Pt2FeAl in Pmmn
functional: r2SCAN
N(EF): 0.40 per eV per atom

Ga₃Sc₂Ca in P4/mmm, #123
functional: r2SCAN
N(EF): 0.55 per eV per atom

LaRhPdSn2 in P4/nmm
functional: r2SCAN
N(EF): 0.49 per eV per atom

GaAu₆AgBa₂ in R3̄m, #166
functional: r2SCAN
N(EF): 0.40 per eV per atom